At the optB88-vdW level, tetragonal LaRu₂SiAs (space group I4mm) shows a formation energy of -0.77 eV/atom. According to r2SCAN+rVV10 with HSE06 band edges, cubic BaSe(100) with a cubic BaS(100) overlayer, coincidence cell 2 has a valence offset (film less substrate) of -0.507 eV and a conduction offset (film less substrate) of -0.109 eV.